{"compound": "orthorhombic BaSr2NbO5", "space_group": "Immm", "method": "DFT (r2SCAN)", "E_hull [meV per atom]": 63, "atomisation energy per atom [eV/atom]": 5.91, "N(EF) [per eV per atom]": 0.24, "γ_bare [mJ/(mol K²)]": 5.13, "crystallographic density Dx [g cm⁻³]": 5.62}
{"compound": "CaMg3Al8", "space_group": "P3m1", "method": "DFT (r2SCAN)", "E_hull [meV per atom]": 7, "atomisation energy per atom [eV/atom]": 3.09, "N(EF) [per eV per atom]": 0.38, "γ_bare [mJ/(mol K²)]": 10.7, "crystallographic density Dx [g cm⁻³]": 2.38}